Simulation summary

Rb2Tl3Br5 (C2/m) was studied in r2SCAN+rVV10 shifted to the HSE06 gap, where its optical absorption edge at 1 μm⁻¹ (direct transitions only) equals 3.55 eV, its calculated energy difference ΔE (absorption onset minus band gap) equals 0.20 eV, its optical absorption edge at 10 μm⁻¹ (direct transitions only) equals 4.22 eV, its absorption coefficient at 589 nm from direct transitions equals 0.00 per μm and its ideal solar cell efficiency for a 0.5 μm thick absorber with direct absorption only equals 1.0 %.

Within r2SCAN+rVV10 shifted to the HSE06 gap, C$_{14}$H$_{15}$NO$_{3}$S (P2$_{1}$, #4) is found to have an optical absorption edge at 1 μm⁻¹ (direct transitions only) of 4.05 eV, a calculated energy difference ΔE (absorption onset minus band gap) of 0.10 eV, an optical absorption edge at 10 μm⁻¹ (direct transitions only) of 4.17 eV, an absorption coefficient at 589 nm from direct transitions of 0.00 per μm and an ideal solar cell efficiency for a 0.5 μm thick absorber with direct absorption only of 0.0 %.

BiAl2BO6 (C2/c) was studied in r2SCAN shifted to the HSE06 gap+SOC, where its optical absorption edge at 1 μm⁻¹ (direct transitions only) equals 4.35 eV, its calculated energy difference ΔE (absorption onset minus band gap) equals 0.20 eV, its optical absorption edge at 10 μm⁻¹ (direct transitions only) equals 4.58 eV, its absorption coefficient at 589 nm from direct transitions equals 0.00 per μm and its ideal solar cell efficiency for a 0.5 μm thick absorber with direct absorption only equals 0.0 %.

C4H2F2N2O3 (P212121) was studied in r2SCAN+rVV10 shifted to the HSE06 gap, where its optical absorption edge at 1 μm⁻¹ (direct transitions only) equals 5.05 eV, its calculated energy difference ΔE (absorption onset minus band gap) equals 0.03 eV, its optical absorption edge at 10 μm⁻¹ (direct transitions only) equals 5.91 eV, its absorption coefficient at 589 nm from direct transitions equals 0.00 per μm and its ideal solar cell efficiency for a 0.5 μm thick absorber with direct absorption only equals 0.0 %.

C$_{14}$H$_{18}$CuMo$_{4}$N$_{10}$O$_{13}$ (P$\bar{1}$, #2) was studied in r2SCAN+rVV10 shifted to the HSE06 gap, where its optical absorption edge at 1 μm⁻¹ (direct transitions only) equals 3.95 eV, its calculated energy difference ΔE (absorption onset minus band gap) equals 0.84 eV, its optical absorption edge at 10 μm⁻¹ (direct transitions only) equals 4.58 eV, its absorption coefficient at 589 nm from direct transitions equals 0.00 per μm and its ideal solar cell efficiency for a 0.5 μm thick absorber with direct absorption only equals 0.8 %.

PuNaAs$_{2}$O$_{7}$ (P1, #1) was studied in r2SCAN shifted to the HSE06 gap, where its optical absorption edge at 1 μm⁻¹ (direct transitions only) equals 3.57 eV, its calculated energy difference ΔE (absorption onset minus band gap) equals 0.07 eV, its optical absorption edge at 10 μm⁻¹ (direct transitions only) equals 4.63 eV, its absorption coefficient at 589 nm from direct transitions equals 0.00 per μm and its ideal solar cell efficiency for a 0.5 μm thick absorber with direct absorption only equals 0.9 %.

Within r2SCAN shifted to the HSE06 gap, U$_{3}$RaK$_{4}$O$_{12}$ (R$\bar{3}$m, #166) is found to have an optical absorption edge at 1 μm⁻¹ (direct transitions only) of 4.29 eV, a calculated energy difference ΔE (absorption onset minus band gap) of 0.28 eV, an optical absorption edge at 10 μm⁻¹ (direct transitions only) of 4.46 eV, an absorption coefficient at 589 nm from direct transitions of 0.00 per μm and an ideal solar cell efficiency for a 0.5 μm thick absorber with direct absorption only of 0.0 %.

Gd$_{2}$(C$_{2}$O$_{4}$)(HPO$_{3}$)$_{2}$·4H$_{2}$O (P$\bar{1}$, #2) was studied in r2SCAN shifted to the HSE06 gap, where its optical absorption edge at 1 μm⁻¹ (direct transitions only) equals 5.67 eV, its calculated energy difference ΔE (absorption onset minus band gap) equals 0.05 eV, its optical absorption edge at 10 μm⁻¹ (direct transitions only) equals 6.42 eV, its absorption coefficient at 589 nm from direct transitions equals 0.00 per μm and its ideal solar cell efficiency for a 0.5 μm thick absorber with direct absorption only equals 0.0 %.

Within r2SCAN shifted to the HSE06 gap, HgVF6 (R-3) is found to have an optical absorption edge at 1 μm⁻¹ (direct transitions only) of 3.23 eV, a calculated energy difference ΔE (absorption onset minus band gap) of 0.04 eV, an optical absorption edge at 10 μm⁻¹ (direct transitions only) of 3.30 eV, an absorption coefficient at 589 nm from direct transitions of 0.00 per μm and an ideal solar cell efficiency for a 0.5 μm thick absorber with direct absorption only of 1.3 %.

Within r2SCAN+U shifted to the HSE06 gap, Fe$_{2}$Li$_{4}$O$_{5}$ (Cmmm, #65) is found to have an optical absorption edge at 1 μm⁻¹ (direct transitions only) of 3.72 eV, a calculated energy difference ΔE (absorption onset minus band gap) of 0.28 eV, an optical absorption edge at 10 μm⁻¹ (direct transitions only) of 3.92 eV, an absorption coefficient at 589 nm from direct transitions of 0.00 per μm and an ideal solar cell efficiency for a 0.5 μm thick absorber with direct absorption only of 0.6 %.

Within r2SCAN shifted to the HSE06 gap+SOC, PoCl$_{3}$F (C2/m, #12) is found to have an optical absorption edge at 1 μm⁻¹ (direct transitions only) of 3.35 eV, a calculated energy difference ΔE (absorption onset minus band gap) of 0.09 eV, an optical absorption edge at 10 μm⁻¹ (direct transitions only) of 3.53 eV, an absorption coefficient at 589 nm from direct transitions of 0.00 per μm and an ideal solar cell efficiency for a 0.5 μm thick absorber with direct absorption only of 2.0 %.

VYSr$_{2}$O$_{6}$ (C2/m, #12) was studied in r2SCAN shifted to the HSE06 gap, where its optical absorption edge at 1 μm⁻¹ (direct transitions only) equals 3.32 eV, its calculated energy difference ΔE (absorption onset minus band gap) equals 0.32 eV, its optical absorption edge at 10 μm⁻¹ (direct transitions only) equals 3.44 eV, its absorption coefficient at 589 nm from direct transitions equals 0.00 per μm and its ideal solar cell efficiency for a 0.5 μm thick absorber with direct absorption only equals 2.3 %.

Within r2SCAN+rVV10 shifted to the HSE06 gap, GaSeI (Pca2$_{1}$, #29) is found to have an optical absorption edge at 1 μm⁻¹ (direct transitions only) of 2.97 eV, a calculated energy difference ΔE (absorption onset minus band gap) of 0.04 eV, an optical absorption edge at 10 μm⁻¹ (direct transitions only) of 3.34 eV, an absorption coefficient at 589 nm from direct transitions of 0.00 per μm and an ideal solar cell efficiency for a 0.5 μm thick absorber with direct absorption only of 4.9 %.

Within r2SCAN shifted to the HSE06 gap, CaCO$_{3}$ (calcium carbonate) (P321, #150) is found to have an optical absorption edge at 1 μm⁻¹ (direct transitions only) of 7.56 eV, a calculated energy difference ΔE (absorption onset minus band gap) of 0.52 eV, an optical absorption edge at 10 μm⁻¹ (direct transitions only) of 7.67 eV, an absorption coefficient at 589 nm from direct transitions of 0.00 per μm and an ideal solar cell efficiency for a 0.5 μm thick absorber with direct absorption only of 0.0 %.

Within r2SCAN shifted to the HSE06 gap, PuPO$_{4}$ (plutonium(III) orthophosphate) (P2$_{1}$/c, #14) is found to have an optical absorption edge at 1 μm⁻¹ (direct transitions only) of 3.51 eV, a calculated energy difference ΔE (absorption onset minus band gap) of 0.03 eV, an optical absorption edge at 10 μm⁻¹ (direct transitions only) of 6.78 eV, an absorption coefficient at 589 nm from direct transitions of 0.00 per μm and an ideal solar cell efficiency for a 0.5 μm thick absorber with direct absorption only of 1.2 %.

Within r2SCAN shifted to the HSE06 gap, SrAl2O4 (Ama2) is found to have an optical absorption edge at 1 μm⁻¹ (direct transitions only) of 6.43 eV, a calculated energy difference ΔE (absorption onset minus band gap) of 0.87 eV, an optical absorption edge at 10 μm⁻¹ (direct transitions only) of 6.98 eV, an absorption coefficient at 589 nm from direct transitions of 0.00 per μm and an ideal solar cell efficiency for a 0.5 μm thick absorber with direct absorption only of 0.0 %.

Within r2SCAN shifted to the HSE06 gap, GaS$_{2}$H (Pna2$_{1}$, #33) is found to have an optical absorption edge at 1 μm⁻¹ (direct transitions only) of 3.91 eV, a calculated energy difference ΔE (absorption onset minus band gap) of 0.12 eV, an optical absorption edge at 10 μm⁻¹ (direct transitions only) of 4.45 eV, an absorption coefficient at 589 nm from direct transitions of 0.00 per μm and an ideal solar cell efficiency for a 0.5 μm thick absorber with direct absorption only of 0.1 %.

C$_{13}$H$_{7}$Cl$_{3}$O$_{3}$ (P$\bar{1}$, #2) was studied in r2SCAN+rVV10 shifted to the HSE06 gap, where its optical absorption edge at 1 μm⁻¹ (direct transitions only) equals 3.12 eV, its calculated energy difference ΔE (absorption onset minus band gap) equals 0.00 eV, its optical absorption edge at 10 μm⁻¹ (direct transitions only) equals 3.24 eV, its absorption coefficient at 589 nm from direct transitions equals 0.00 per μm and its ideal solar cell efficiency for a 0.5 μm thick absorber with direct absorption only equals 3.2 %.

Within r2SCAN+rVV10 shifted to the HSE06 gap, C$_{8}$H$_{3}$Cl$_{2}$FN$_{2}$ (P2$_{1}$/c, #14) is found to have an optical absorption edge at 1 μm⁻¹ (direct transitions only) of 3.68 eV, a calculated energy difference ΔE (absorption onset minus band gap) of 0.00 eV, an optical absorption edge at 10 μm⁻¹ (direct transitions only) of 3.70 eV, an absorption coefficient at 589 nm from direct transitions of 0.00 per μm and an ideal solar cell efficiency for a 0.5 μm thick absorber with direct absorption only of 0.6 %.

K2PaCl6 (C2/m) was studied in r2SCAN+rVV10 shifted to the HSE06 gap, where its optical absorption edge at 1 μm⁻¹ (direct transitions only) equals 4.69 eV, its calculated energy difference ΔE (absorption onset minus band gap) equals 1.28 eV, its optical absorption edge at 10 μm⁻¹ (direct transitions only) equals 4.86 eV, its absorption coefficient at 589 nm from direct transitions equals 0.00 per μm and its ideal solar cell efficiency for a 0.5 μm thick absorber with direct absorption only equals 0.1 %.

Within r2SCAN shifted to the HSE06 gap, SrK$_{2}$P$_{2}$O$_{6}$ (C2/m, #12) is found to have an optical absorption edge at 1 μm⁻¹ (direct transitions only) of 6.83 eV, a calculated energy difference ΔE (absorption onset minus band gap) of 0.52 eV, an optical absorption edge at 10 μm⁻¹ (direct transitions only) of 7.40 eV, an absorption coefficient at 589 nm from direct transitions of 0.00 per μm and an ideal solar cell efficiency for a 0.5 μm thick absorber with direct absorption only of 0.0 %.

monoclinic Co$_{2}$Na$_{2}$TeO$_{6}$ was studied in r2SCAN+U shifted to the HSE06 gap, where its optical absorption edge at 1 μm⁻¹ (direct transitions only) equals 4.04 eV, its calculated energy difference ΔE (absorption onset minus band gap) equals 1.05 eV, its optical absorption edge at 10 μm⁻¹ (direct transitions only) equals 5.15 eV, its absorption coefficient at 589 nm from direct transitions equals 0.00 per μm and its ideal solar cell efficiency for a 0.5 μm thick absorber with direct absorption only equals 0.3 %.

Within r2SCAN shifted to the HSE06 gap, Sr$_{2}$CsIO$_{6}$ (R3, #146) is found to have an optical absorption edge at 1 μm⁻¹ (direct transitions only) of 4.88 eV, a calculated energy difference ΔE (absorption onset minus band gap) of 0.59 eV, an optical absorption edge at 10 μm⁻¹ (direct transitions only) of 5.62 eV, an absorption coefficient at 589 nm from direct transitions of 0.00 per μm and an ideal solar cell efficiency for a 0.5 μm thick absorber with direct absorption only of 0.0 %.

Within r2SCAN shifted to the HSE06 gap, Na3LiTi2O6 (C2/m) is found to have an optical absorption edge at 1 μm⁻¹ (direct transitions only) of 5.05 eV, a calculated energy difference ΔE (absorption onset minus band gap) of 0.21 eV, an optical absorption edge at 10 μm⁻¹ (direct transitions only) of 5.12 eV, an absorption coefficient at 589 nm from direct transitions of 0.00 per μm and an ideal solar cell efficiency for a 0.5 μm thick absorber with direct absorption only of 0.0 %.

NaRb$_{2}$GeBr$_{5}$ (Cmc2$_{1}$, #36) was studied in r2SCAN+rVV10 shifted to the HSE06 gap, where its optical absorption edge at 1 μm⁻¹ (direct transitions only) equals 3.62 eV, its calculated energy difference ΔE (absorption onset minus band gap) equals 0.63 eV, its optical absorption edge at 10 μm⁻¹ (direct transitions only) equals 3.67 eV, its absorption coefficient at 589 nm from direct transitions equals 0.00 per μm and its ideal solar cell efficiency for a 0.5 μm thick absorber with direct absorption only equals 0.8 %.

C$_{10}$H$_{12}$N$_{8}$O$_{4}$ (C2/c, #15) was studied in r2SCAN+rVV10 shifted to the HSE06 gap, where its optical absorption edge at 1 μm⁻¹ (direct transitions only) equals 2.92 eV, its calculated energy difference ΔE (absorption onset minus band gap) equals 0.01 eV, its optical absorption edge at 10 μm⁻¹ (direct transitions only) equals 3.30 eV, its absorption coefficient at 589 nm from direct transitions equals 0.00 per μm and its ideal solar cell efficiency for a 0.5 μm thick absorber with direct absorption only equals 5.4 %.

Within r2SCAN shifted to the HSE06 gap, ZnCaBaS$_{3}$ (Cmcm, #63) is found to have an optical absorption edge at 1 μm⁻¹ (direct transitions only) of 3.76 eV, a calculated energy difference ΔE (absorption onset minus band gap) of 0.63 eV, an optical absorption edge at 10 μm⁻¹ (direct transitions only) of 4.69 eV, an absorption coefficient at 589 nm from direct transitions of 0.00 per μm and an ideal solar cell efficiency for a 0.5 μm thick absorber with direct absorption only of 0.8 %.

CeTl$_{3}$Br$_{6}$ (P2$_{1}$/c, #14) was studied in r2SCAN+U shifted to the HSE06 gap, where its optical absorption edge at 1 μm⁻¹ (direct transitions only) equals 5.40 eV, its calculated energy difference ΔE (absorption onset minus band gap) equals 1.06 eV, its optical absorption edge at 10 μm⁻¹ (direct transitions only) equals 6.48 eV, its absorption coefficient at 589 nm from direct transitions equals 0.00 per μm and its ideal solar cell efficiency for a 0.5 μm thick absorber with direct absorption only equals 0.0 %.

Within r2SCAN shifted to the HSE06 gap, Ba$_{2}$YNbO$_{6}$ (barium yttrium niobate) (C2/m, #12) is found to have an optical absorption edge at 1 μm⁻¹ (direct transitions only) of 4.82 eV, a calculated energy difference ΔE (absorption onset minus band gap) of 0.23 eV, an optical absorption edge at 10 μm⁻¹ (direct transitions only) of 5.00 eV, an absorption coefficient at 589 nm from direct transitions of 0.00 per μm and an ideal solar cell efficiency for a 0.5 μm thick absorber with direct absorption only of 0.0 %.

K$_{2}$ReF$_{6}$ (dipotassium hexafluororhenate) (P$\bar{3}$m1, #164) was studied in r2SCAN shifted to the HSE06 gap, where its optical absorption edge at 1 μm⁻¹ (direct transitions only) equals 4.19 eV, its calculated energy difference ΔE (absorption onset minus band gap) equals 0.09 eV, its optical absorption edge at 10 μm⁻¹ (direct transitions only) equals 8.10 eV, its absorption coefficient at 589 nm from direct transitions equals 0.00 per μm and its ideal solar cell efficiency for a 0.5 μm thick absorber with direct absorption only equals 0.0 %.

MgScGaCl6 (P-31c) was studied in r2SCAN+rVV10 shifted to the HSE06 gap, where its optical absorption edge at 1 μm⁻¹ (direct transitions only) equals 4.06 eV, its calculated energy difference ΔE (absorption onset minus band gap) equals 0.28 eV, its optical absorption edge at 10 μm⁻¹ (direct transitions only) equals 4.17 eV, its absorption coefficient at 589 nm from direct transitions equals 0.00 per μm and its ideal solar cell efficiency for a 0.5 μm thick absorber with direct absorption only equals 0.0 %.

H$_{5}$As$_{3}$O$_{10}$ (triarsenic acid) (P$\bar{1}$, #2) was studied in r2SCAN+rVV10 shifted to the HSE06 gap, where its optical absorption edge at 1 μm⁻¹ (direct transitions only) equals 5.79 eV, its calculated energy difference ΔE (absorption onset minus band gap) equals 0.25 eV, its optical absorption edge at 10 μm⁻¹ (direct transitions only) equals 6.60 eV, its absorption coefficient at 589 nm from direct transitions equals 0.00 per μm and its ideal solar cell efficiency for a 0.5 μm thick absorber with direct absorption only equals 0.0 %.